First-principles data

With DFT-r2SCAN, we obtain for tetragonal As3 Cd2 Cs1 Mg2 (space group P4mm) a unit cell volume (8 atoms) of 220.0 Å³. With DFT-HSE06, we obtain for monoclinic Br1 Cl3 Fr1 K2 Rb1 (space group Pm) a unit cell volume (8 atoms) of 303.7 Å³. With PET-OMat-S (machine-learned potential), we obtain for La3AuAl3Si2 (space group P-62m) a unit cell volume (Z = 1) of 204.2 Å³. Calculations on tetragonal Al2 Co1 Ni1 (space group P4/mmm) with SevenNet-0 (machine-learned potential) yield a unit cell volume of 47.37 Å³ and a number of formula units Z of 1. With DFT-r2SCAN, we obtain for tetragonal O6 Sr4 Ta1 (space group I4/mcm) a unit cell volume (Z = 8) of 1390 Å³. Calculations on RhPdAg4 (space group Pmmm) with SevenNet-0 (machine-learned potential) yield a unit cell volume of 101.5 Å³, a number of atoms in the cell of 6 and a volume per atom of 16.91 Å³. With DFT-r2SCAN, we obtain for tetragonal Al2 Cu2 Ru1 (space group I4/mmm) a unit cell volume (Z = 2) of 127.3 Å³. Calculations on monoclinic Cr1 O2 Pd1 (space group C2/m) with MACE-MPA-0 (machine-learned potential) yield a unit cell volume of 96.21 Å³ and a number of formula units Z of 2. Calculations on TiRh3Ga2 (space group P-3m1) with DFT-r2SCAN yield a unit cell volume of 83.22 Å³, a number of atoms in the cell of 6 and a volume per atom of 13.87 Å³. With r2SCAN+rVV10, we obtain for NiNbP2 (space group P63/mmc) a unit cell volume (8 atoms) of 111.5 Å³. With MACE-MPA-0 (machine-learned potential), we obtain for rhombohedral As2 Cu3 K1 Rb2 (space group R$\bar{3}$m) a unit cell volume (hexagonal axes, Z = 3) of 660.8 Å³. Calculations on YRh2NiB (space group P4/mmm) with DFT-PBEsol yield a unit cell volume of 68.22 Å³ and a number of atoms in the cell of 5. With DFT-r2SCAN, we obtain for tetragonal La1 P2 Tc2 (space group I4/mmm) a unit cell volume (10 atoms) of 178.4 Å³ and a volume per atom of 17.84 Å³. With r2SCAN+rVV10, we obtain for cubic Cu2 Ni1 (space group Fm$\bar{3}$m) a unit cell volume of 156.1 Å³ and a number of atoms in the cell of 12. Calculations on trigonal Al2 As3 In1 (space group P3m1) with DFT-PBE yield a unit cell volume of 153.8 Å³, a number of atoms in the cell of 6 and a volume per atom of 25.64 Å³. With DFT-PBEsol, we obtain for tetragonal In1 O6 Sn2 Ta1 (space group P4/mmm) a unit cell volume (10 atoms) of 136.6 Å³ and a volume per atom of 13.66 Å³. Calculations on trigonal Ir1 Pd2 Te6 (space group P$\bar{3}$1m) with DFT-PBEsol yield a unit cell volume (9 atoms) of 215.0 Å³. Calculations on trigonal Al1 B1 N2 (space group P3m1) with CHGNet 0.3.0 (machine-learned potential) yield a unit cell volume of 32.85 Å³ and a number of atoms in the cell of 4. Calculations on trigonal Cu3 K1 S2 (space group P$\bar{3}$m1) with DFT-r2SCAN yield a unit cell volume (Z = 1) of 139.7 Å³ and a volume per atom of 23.29 Å³. With DFT-r2SCAN, we obtain for cubic Al4 Gd1 Y1 (space group F$\bar{4}$3m) a unit cell volume of 487.7 Å³, a number of formula units Z of 4 and a volume per atom of 20.32 Å³. With PET-OMat-S (machine-learned potential), we obtain for orthorhombic Co1 Ge1 Zr1 (space group Pnma) a unit cell volume of 187.0 Å³ and a number of formula units Z of 4. With PET-OMat-S (machine-learned potential), we obtain for rhombohedral Ga1 In3 Sb4 (space group R3m) a unit cell volume (hexagonal axes) of 839.2 Å³ and a number of formula units Z of 3. With r2SCAN+rVV10, we obtain for orthorhombic Ba2 Sn1 Te4 (space group Ama2) a unit cell volume (28 atoms) of 1124 Å³. With PBE+U, we obtain for monoclinic Li1 Mn4 O10 Tl1 (space group Pm) a unit cell volume of 203.8 Å³ and a number of formula units Z of 1. With r2SCAN+rVV10, we obtain for rhombohedral Au3 Cs2 K1 Sb2 (space group R$\bar{3}$m) a unit cell volume (hexagonal axes, 24 atoms) of 838.1 Å³. Calculations on rhombohedral Ca1 Sb2 Sn2 (space group R$\bar{3}$m) with DFT-r2SCAN yield a unit cell volume (hexagonal axes, 15 atoms) of 465.6 Å³. With DFT-r2SCAN, we obtain for monoclinic Ca1 Fe2 Na1 Te4 (space group P2/m) a unit cell volume of 215.4 Å³, a number of formula units Z of 1 and a volume per atom of 26.92 Å³. Calculations on monoclinic Pt1 Rh2 Sn4 (space group C2/m) with DFT-r2SCAN yield a unit cell volume of 281.1 Å³ and a number of atoms in the cell of 14. Calculations on monoclinic Mo1 O7 Se1 Zn2 (space group P2$_{1}$) with revTPSS yield a unit cell volume of 310.6 Å³, a number of atoms in the cell of 22 and a volume per atom of 14.12 Å³. With DFT-r2SCAN, we obtain for hexagonal Be3 Hf4 Re5 (space group P6$_{3}$/mmc) a unit cell volume of 378.5 Å³ and a number of atoms in the cell of 24. With DFT-PBEsol, we obtain for ilmenite-type zinc metagermanate (space group R$\bar{3}$) a unit cell volume (hexagonal axes) of 297.2 Å³ and a number of formula units Z of 6. Calculations on NaMgSb (space group P4/nmm) with HSEsol yield a unit cell volume (Z = 2) of 161.3 Å³ and a volume per atom of 26.89 Å³.